BaGe2P2 [P42mc] was studied in r2SCAN, where its vibrational entropy (50 K) equals 21.5 J/(mol K), its vibrational entropy (100 K) equals 59.5 J/(mol K), its vibrational entropy (200 K) equals 122.0 J/(mol K), its vibrational entropy (298 K) equals 165.5 J/(mol K), its vibrational entropy (600 K) equals 249.0 J/(mol K) and its vibrational entropy (1000 K) equals 311.5 J/(mol K).

Within PBEsol+DMFT, ZnTiSc2N [P4/mmm] is found to have an electronic heat capacity coefficient γ of 6.300 mJ/(mol K²).

Au5PdCa8 [I-4] was studied in r2SCAN, where its energy above hull equals 41 meV/atom, its cohesive energy equals 3.42 eV/atom, its states at Fermi level equals 0.58 per eV per atom, its unenhanced Sommerfeld coefficient equals 19.0 mJ/(mol K²), its density equals 6.39 g/cm³ and its formation energy with spin-orbit coupling equals -0.725 eV/atom.

Within PBEsol+DMFT, Ir6CrV [P4/mmm] is found to have an electronic heat capacity coefficient γ of 34.608 mJ/(mol K²).

Within r2SCAN, Hf2CoAl8 [P4/mmm] is found to have an energy above hull of 6 meV/atom, a cohesive energy of 4.63 eV/atom, a states at Fermi level of 0.29 per eV per atom, an unenhanced Sommerfeld coefficient of 7.6 mJ/(mol K²), a density of 5.92 g/cm³ and a formation energy with spin-orbit coupling of -0.432 eV/atom.

Within PBEsol+DMFT, CoCaGe [P4/nmm] (external pressure of 3 GPa) is found to have an electronic heat capacity coefficient γ of 5.997 mJ/(mol K²).

Within r2SCAN, Ti3Ni7 [P-1] is found to have an energy above hull of 42 meV/atom, a cohesive energy of 5.07 eV/atom, a states at Fermi level of 0.71 per eV per atom, an unenhanced Sommerfeld coefficient of 16.7 mJ/(mol K²) and a density of 7.74 g/cm³.

IrRuY2 [Fm-3m] was studied in r2SCAN, where its energy above hull equals 31 meV/atom, its cohesive energy equals 6.03 eV/atom, its states at Fermi level equals 0.45 per eV per atom, its unenhanced Sommerfeld coefficient equals 4.24 mJ/(mol K²), its density equals 9.94 g/cm³ and its formation energy with spin-orbit coupling equals -0.603 eV/atom.

rock-salt lutetium bismuthide (LuBi) [Fm-3m] was studied in r²SCAN+rVV10, where its isochoric heat capacity (50 K) equals 29.4 J/(mol K), its isochoric heat capacity (100 K) equals 43.0 J/(mol K), its isochoric heat capacity (200 K) equals 48.0 J/(mol K), its isochoric heat capacity (298 K) equals 49.0 J/(mol K), its isochoric heat capacity (600 K) equals 49.6 J/(mol K) and its isochoric heat capacity (1000 K) equals 49.8 J/(mol K).

Within PBEsol+DMFT, Ni2AlMo3 [P3m1] is found to have an electronic heat capacity coefficient γ of 16.200 mJ/(mol K²).

Cu4CrSe4 [I-42m] was studied in r2SCAN, where its vibrational entropy (50 K) equals 45.0 J/(mol K), its vibrational entropy (100 K) equals 127.8 J/(mol K), its vibrational entropy (200 K) equals 253.8 J/(mol K), its vibrational entropy (298 K) equals 336.6 J/(mol K), its vibrational entropy (600 K) equals 489.6 J/(mol K) and its vibrational entropy (1000 K) equals 603.9 J/(mol K).

V5O12 [P2_1/c] was studied in a learned potential, harmonic, on a structure that the potential relaxed and DFT didn't, where its ratio of the lowest phonon gap's upper edge to its lower (1 if there is no gap) by a learned potential equals 1.01, its zero-point energy by a learned potential equals 75.3 meV per atom and its vibrational entropy at 298 K by a learned potential equals 332 J/(mol K).

Within r2SCAN, ZnZrSc [Cmcm] is found to have an energy above hull of 70 meV/atom, a cohesive energy of 3.93 eV/atom, a states at Fermi level of 0.70 per eV per atom, an unenhanced Sommerfeld coefficient of 4.95 mJ/(mol K²) and a density of 5.46 g/cm³.

Within PBEsol+DMFT, Cu6ZnO8 [Fm-3m] is found to have an electronic heat capacity coefficient γ of 49.02 mJ/(mol K²).

Sn8Pt7Ni [P-3m1] was studied in PBEsol+DMFT, where its electronic heat capacity coefficient γ equals 13.31 mJ/(mol K²).

Within r2SCAN, ZnSrBa4 [P4/mmm] is found to have an energy above hull of 7 meV/atom, a cohesive energy of 1.98 eV/atom, a states at Fermi level of 0.62 per eV per atom, an unenhanced Sommerfeld coefficient of 8.76 mJ/(mol K²) and a density of 3.63 g/cm³.

GaHgSbTe [R3m] was studied in r²SCAN+rVV10, harmonic, where its ratio of the lowest phonon gap's upper edge to its lower (1 if there is no gap) by r2SCAN equals 1.04, its zero-point energy by r2SCAN equals 21.2 meV per atom and its vibrational entropy at 298 K by r2SCAN equals 185.2 J/(mol K).

Within r2SCAN, Rh4NiCr3 [I4/mmm] is found to have a cohesive energy of 4.72 eV/atom, a states at Fermi level of 1.09 per eV per atom, an unenhanced Sommerfeld coefficient of 20.56 mJ/(mol K²) and a density of 9.88 g/cm³.

ZrBa2Se2S2 [I4/mmm] was studied in r²SCAN+rVV10, where its vibrational entropy (50 K) equals 47.6 J/(mol K), its vibrational entropy (100 K) equals 119.0 J/(mol K), its vibrational entropy (200 K) equals 218.4 J/(mol K), its vibrational entropy (298 K) equals 282.8 J/(mol K), its vibrational entropy (600 K) equals 401.8 J/(mol K) and its vibrational entropy (1000 K) equals 490.0 J/(mol K).

Within PBEsol+DMFT, Ni2Cu5 [R-3m] is found to have an electronic heat capacity coefficient γ of 21.658 mJ/(mol K²).

Y2VIr3 [R-3m] was studied in PBEsol+DMFT, where its electronic heat capacity coefficient γ equals 10.128 mJ/(mol K²).

Within r2SCAN, Ba2SrZn9 [R-3m] is found to have an energy above hull of 64 meV/atom, a cohesive energy of 1.78 eV/atom, a states at Fermi level of 0.46 per eV per atom, an unenhanced Sommerfeld coefficient of 13.0 mJ/(mol K²) and a density of 5.88 g/cm³.

amorphous HfSiAlON (19.6 at.% Hf, 9.4 at.% Si, 5.9 at.% Al, 61.1 at.% O and 3.9 at.% N) was studied in r²SCAN+rVV10 (remark: a learned potential made the glass), where its vibrational entropy at 300 K equals 2.09 k_B per atom and its zero-point energy equals 81.3 meV/atom.

Within PBEsol+DMFT, CuCo3 [Imm2] is found to have an electronic heat capacity coefficient γ of 70.36 mJ/(mol K²).

TiCo2B4 [Immm] was studied in r2SCAN, where its energy above hull equals 60 meV/atom, its cohesive energy equals 6.14 eV/atom, its states at Fermi level equals 0.35 per eV per atom, its unenhanced Sommerfeld coefficient equals 5.81 mJ/(mol K²) and its density equals 6.18 g/cm³.

HgMg3Te4 [P-43m] was studied in r²SCAN+rVV10, harmonic, where its ratio of the lowest phonon gap's upper edge to its lower (1 if there is no gap) by r2SCAN equals 1.73, its zero-point energy by r2SCAN equals 26.3 meV per atom and its vibrational entropy at 298 K by r2SCAN equals 335.2 J/(mol K).

Within r2SCAN, Ga3PdY3Si2 [P-62m] is found to have an energy above hull of 84 meV/atom, a cohesive energy of 4.61 eV/atom, a states at Fermi level of 0.37 per eV per atom, an unenhanced Sommerfeld coefficient of 7.92 mJ/(mol K²) and a density of 6.11 g/cm³.

Tb2FeC4 [Ibam] was studied in r2SCAN, where its specific heat at 300 K equals 0.304 J/(g K) and its electrons part of heat capacity equals 0.7 J/(mol K).

Within PBEsol+DMFT, Ru2As3N [Pm] is found to have an electronic heat capacity coefficient γ of 2.454 mJ/(mol K²).

Within r2SCAN, BaCaSn3 [Cmcm] is found to have an energy above hull of 58 meV/atom, a cohesive energy of 3.44 eV/atom, a states at Fermi level of 0.31 per eV per atom, an unenhanced Sommerfeld coefficient of 3.65 mJ/(mol K²), a density of 5.18 g/cm³ and a formation energy with spin-orbit coupling of -0.662 eV/atom.

Within r²SCAN+rVV10, Ba4GeP4 [P-43n] is found to have a vibrational entropy (50 K) of 52.2 J/(mol K), a vibrational entropy (100 K) of 136.8 J/(mol K), a vibrational entropy (200 K) of 261.9 J/(mol K), a vibrational entropy (298 K) of 344.7 J/(mol K), a vibrational entropy (600 K) of 496.8 J/(mol K) and a vibrational entropy (1000 K) of 611.1 J/(mol K).

amorphous Te-As-Sb (29 at.% As and 20 at.% Sb, balance Te) was studied in r²SCAN+rVV10 (remark: a learned potential made the glass), where its vibrational entropy at 300 K equals 5.74 k_B per atom and its zero-point energy equals 19.7 meV/atom.